First-principles data

vdW-DF-cx predicts that Y2Co2RhSn (C2/m) has a total spin moment of 0.48 μB/formula unit.
r2SCAN gives Y2Mo3Ge4 (Pnma) a total spin moment of 0.00 μB/formula unit.
r2SCAN predicts that Zr3Au2 (P4/mmm) has a total spin moment of 0.3 μB/formula unit.
HSE06+D3 predicts that Tl2CdSnTe4 (I-42m) has a total spin moment of 0.00 μB/formula unit.
r2SCAN predicts that NiPt (R-3m) has a total spin moment of 1.1 μB/formula unit.
r2SCAN gives Ti2Fe5GaB2 (P4/mbm) a total spin moment of 5.16 μB/formula unit.
rMS-RPBEl gives cubic Laves phase PuAl2 (remark: not the ground state) a total spin moment of 5.57 μB/formula unit.
rSCAN predicts that MnFePtNi (P4mm) (remark: not the ground state) has a total spin moment of 8.44 μB/formula unit.
r2SCAN predicts that Ba3Ca2O5 (Cm) has a total spin moment of 0.00 μB/formula unit.
r2SCAN gives Mg3ZnO4 (I4/mmm) a total spin moment of 0.00 μB/formula unit.
r2SCAN+D4 predicts that GdVO4 (I41/amd) (remark: in its own antiferromagnetic order) has a total spin moment of 0.00 μB/formula unit.
LAK predicts that MnRh5 (Cmmm) (remark: doubtful) has a total spin moment of 1.74 μB/formula unit.
r2SCAN+rVV10 predicts that Na2TaCl6 (P2_1/c) has a total spin moment of 1.00 μB/formula unit.
r2SCAN gives Y2O2(CO3) (Cm) a total spin moment of 0.00 μB/formula unit.
r2SCAN+U predicts that CaCrO(AsO4) (P212121) has a total spin moment of 0.00 μB/formula unit.
r2SCAN+U predicts that AlWF6 (C2/m) has a total spin moment of 3.00 μB/formula unit.